PtNi₃GeSi₃ (Pm, #6), biaxial ε_∥ = +2%, (010) plane | DFT (LDA) | calculated electronic band gap 0.00 eV
matlockite-type calcium hydride bromide | DFT (r2SCAN) | mass density 3.32 g cm⁻³ | energy relative to competing phases -36 meV atom⁻¹ | atomisation energy per atom 3.45 eV/atom; vs expt.: density 3.41 g/cm³ (PbFCl type)
SrZn₅ (P6/mmm, #191) | DFT (r2SCAN) | calculated electronic band gap 0.00 eV
NiPt₃Al₄ (Im-3m, #229) | DFT (PBEsol) | mass density 11.33 g cm⁻³ | mean nearest-neighbour distance 2.616 angstrom | unit cell dimension a 6.041 angstrom | average distance between Ni and its 8 nearest neighbours 2.616 angstrom | average distance between Pt and its 8 nearest neighbours 2.616 angstrom
zirconium titanate(100) slab (I-4m2, #119), 7.8 Å thick film | BLYP (remark: doubtful: it includes the strain energy of another functional's geometry) | specific surface energy 0.48 J m⁻²
TlLuMg₃S₅ (P2/m, #10) | r²SCAN+rVV10, harmonic | lowest zone-center optical phonon frequency from r2SCAN (imaginary modes shown as negative) 25 cm^-1 | highest Γ-point phonon frequency without LO-TO splitting (r2SCAN) 377 cm^-1 | lowest phonon frequency at cell-doubling wave vectors from r2SCAN (negative values denote imaginary modes) 22 cm^-1 | frequency of the most unstable phonon mode from r2SCAN (negative, or 0 if all modes are stable) 0 cm^-1 | r²SCAN maximum phonon frequency ω_max 387 cm^-1 | ⟨ω_ph⟩ (r2SCAN) 194 cm^-1
Cu2BrCl (R-3m) | r²SCAN, of the electrons alone, at long wavelengths | refractive index n 2.537 | refractive index anisotropy (Δn) 0.032
HO–Si(O)(O)–CH2–Si–CH3 dimers | VASP (PBE, half hole) | Si 2p CLS (left atom) 3.29 eV | Si 2p core-level shift of the right atom 0.54 eV